## B2Al5P7 (space group R3m)
r2SCAN meta-GGA results
remark: doubtful
effective mass of electrons: 0.42 m0